DFT results

Task: estimate the r2SCAN result for Sc₂CoAgC [No. 123].
Answer: mean Bader basin volume (Sc) 10.8 Å³, mean Bader basin volume (Co) 15.8 Å³, mean Bader basin volume (Ag) 26.4 Å³ and mean Bader basin volume (C) 13.1 Å³